| crystal | space group | case | functional | result |
|---|---|---|---|---|
| Co2MnGa (100) (Fm-3m)/Co2B (101) (I4/mcm) interface | - | - | r2SCAN+rVV10 | work of separation 4.76 J/m²; shortest distance across 1.98 Å; contact potential -0.14 eV |
| orthorhombic Cs2ZrTe3 | Cmcm | - | r2SCAN+rVV10 | quadrupole coupling size (Zr) 14.8 MHz; highest NQR line (Zr) 4.04 MHz |
| monoclinic Mn3Fe2IrSi6 | C2/m | - | SevenNet-0 (machine-learned potential) | volume 11.4 Å³/atom |
| MnGeO3 ilmenite | - | neutral O vacancy (V(O)), O-rich conditions | r²SCAN | formation energy 4.83 eV |